{"formula": "MgBCH", "sg": "#31", "case": "pair: B C", "xc": "PET-MAD scaled to r²SCAN, in a cluster expansion on structures that the potential relaxed and DFT didn't", "fractional antisite occupancy at 1000 K from a cluster expansion fitted to a machine-learning interatomic potential and scaled to DFT [%]": 0.0, "chemical ordering energy from a cluster expansion fitted to a machine-learning potential and rescaled to DFT [meV atom⁻¹]": 210}